Simulation summary

YNb2Ge2 (space group I4/mmm)
functional: r²SCAN
cell volume V (Z = 2): 195.6 Å³
volume per atom: 19.56 Å³